## LaRu2Si2 (I4/mmm)
the RPA on a reaction (on r2SCAN's orbitals) results
RPA reaction energy for releasing solid La: 1.67 eV per La atom

## monoclinic SrTeS₂ (C2/c)
r2SCAN+rVV10 results
V_zz(S): 21.6 ×10²¹ V/m²
EFG asymmetry (S): 0.18
size of the S NMR quadrupolar coupling C_Q: 36.2 MHz
highest S NQR frequency: 18.2 MHz